Computed values

r2SCAN meta-GGA predicts that CsRb3Tl2In2Te4 in No. 6 has an electron band mass of 0.48 m0.
r2SCAN meta-GGA predicts that Li3Ce2NpS6 in No. 12 has an electron band mass of 0.73 m0.
mBJ gives SrMg2Sb2O8 in No. 147 (on the lattice of SrMg2P2O8) an electron band mass of 0.67 m0.
r2SCAN+SOC gives Na2SrPbI6 in No. 146 (remark: doubtful) an electron band mass of 1.94 m0.
r2SCAN+rVV10 predicts that TlSnBr2F in No. 11 has an electron band mass of 0.42 m0.
DFT-LDA gives Zn3S2Te in No. 119 an electron band mass of 0.12 m0.
r2SCAN meta-GGA gives Zn2P3Cl in No. 15 an electron band mass of 0.43 m0.
r2SCAN meta-GGA predicts that Na2ZnTi3O8 in R3m has an electron band mass of 2.10 m0.
r2SCAN+U gives Gd3FeO6 in No. 36 an electron band mass of 11.00 m0.
MGGAC predicts that AuIn4AlSe8 in No. 111 has an electron band mass of 0.20 m0.
r2SCAN+rVV10 predicts that wurtzite MgTe in No. 186 has an electron band mass of 0.20 m0.
r2SCAN+rVV10 gives Tl3Dy2ErTe6 in No. 12 an electron band mass of 0.55 m0.
r2SCAN meta-GGA predicts that PB3O6 in C2 has an electron band mass of 1.50 m0.
AM05 gives GeSi5N8 in F-43m an electron band mass of 0.41 m0.
r2SCAN+rVV10 gives KCeAlS4 in No. 11 an electron band mass of 35.00 m0.
DFT-LDA predicts that CH4N2Se in No. 113 (+3% biaxial strain in the (001) plane, other dimensions held) (remark: doubtful: the result may have an error that comes from the set-up or the analysis) has an electron band mass of 2.00 m0.